| Formula | Space group | Functional | avg. Im ε_inter for λ from 800 to 2500 nm |
|---|---|---|---|
| V3CrFe2 | P4/mmm | r2SCAN | 33 |
| tetragonal TaMn2Ga5 | I4/mmm, tetragonal | r2SCAN | 33 |
| monoclinic Sc6GeTe5 | C2/m, monoclinic | r2SCAN | 14 |
| GdZrSb | I4/mmm | r2SCAN+rVV10 | 25 |
| monoclinic NiIrGe2 | P2_1/m, monoclinic | r2SCAN | 32 |
| hexagonal ScAg2Ga | P6_3/mmc, hexagonal | r2SCAN | 29 |
| tetragonal YMo2Al4 | I4/mmm, tetragonal | r2SCAN | 32 |
| orthorhombic Ca2Ge2Bi | Cmmm, orthorhombic | r2SCAN+rVV10 | 17 |
| tetragonal La2AgZn4Ge3 | P-4m2, tetragonal | r2SCAN | 31 |
| hexagonal Sc3AgAl3Si2 | P-62m, hexagonal | r2SCAN | 30 |
| hexagonal BaIrGa | P6_3/mmc, hexagonal | r2SCAN | 27 |
| orthorhombic Ta4GeC2 | Cmcm, orthorhombic | r2SCAN | 49 |
| rhombohedral Ti2Ir3Ga2 | R-3m, rhombohedral | r2SCAN | 19 |
| tetragonal Sr2Zn5Sn3 | P4mm, tetragonal | r2SCAN | 23 |
| tetragonal Pd4B | I4_1/amd, tetragonal | r2SCAN | 33 |
| rhombohedral TmAu3Al7 | R-3c, rhombohedral | r2SCAN | 24 |
| tetragonal Zr2Ru5AlB2 | P4/mbm, tetragonal | r2SCAN | 32 |
| orthorhombic Pt2ZnGa3 | Pmc2_1, orthorhombic | r2SCAN | 28 |
| orthorhombic ScPd6Ge | Amm2, orthorhombic | r2SCAN | 42 |
| hexagonal V4InC2S | P-6m2, hexagonal | r2SCAN | 39 |
| hexagonal Y3PtGa3Ge2 | P-62m, hexagonal | r2SCAN | 19 |
| tetragonal Sc4HfIn5 | P4/mmm, tetragonal | r2SCAN | 24 |
| tetragonal Sr2Rh6As5 | I4/mmm, tetragonal | r2SCAN | 27 |
| hexagonal SrAu3Zn2 | P6/mmm, hexagonal | r2SCAN | 36 |
| Zr2Co3Ni | R-3m | r2SCAN | 49 |
| orthorhombic Mo2IrB2 | Immm, orthorhombic | r2SCAN | 49 |
| orthorhombic MgNi2H3 | Cmce, orthorhombic | r2SCAN | 7.1 |
| Mg2Rh3Bi | P-3m1 | r2SCAN | 31 |
| Sr4MgGa2 | R-3m | r2SCAN | 24 |
| monoclinic Zr3NiBi | P2_1/m, monoclinic | r2SCAN | 40 |
| orthorhombic Mg2Pd5Zn | Pbam, orthorhombic | r2SCAN | 39 |
| tetragonal PrNi2Ge2 | I4/mmm, tetragonal | r2SCAN | 20 |